DFT results

r2SCAN+U predicts that MoFeMn2O6 (P1) has a net spin moment of 0.6 μB/atom.
PET-OMAD-S (machine-learned potential) gives Be (P6_3/mmc) a bulk modulus of 119 GPa. In the lab, it shows a bulk modulus of 114 GPa (isotropic).
GGA-PBEsol predicts that Cd3Ca (Pm-3m) has a mean atomic volume of 24 Å^3/atom.
r2SCAN+D4 predicts that As2O3 (Pc) has a ρ of 4.11 g/cm^3. Measurements on As2O3 (amorphous) find a density of 3738 kg/m³ (298 K).
GGA-PBE gives rock-salt SrTe a mean atomic volume of 38 Å^3/atom.
VASP (PBEsol) predicts that 10^16.89 cm⁻³ N-doped ZnSe from growth at 1000 °C and anion share 0.31 has a common logarithm of the number of holes per cubic centimeter of 16.85, an acceptor level measured from the valence-band edge of 0.0820 eV, a log10(compensating charge concentration [cm^-3]) of 13.81 and a chemical-potential supersaturation of -0.387 eV.
r2SCAN+rVV10 predicts that ZnIn2S4 (P3m1) has an electron effective mass for density of states calculations of 0.17 m₀, an electron effective mass in the lightest direction of 0.16 m₀, a maximum directional electron effective mass of 0.19 m₀, a vertical energy gap from the conduction band edge to the next band up of 1.56 eV, a density of states effective mass of holes m_dh of 2.38 m₀ and a hole effective mass in the lightest direction of 0.54 m₀.
r²SCAN gives NaAl2Ge (Cmcm) a Fermi velocity (RMS average) of 7.00 10⁵ m/s and an ω_p,mid/ω_p,min of 3.5.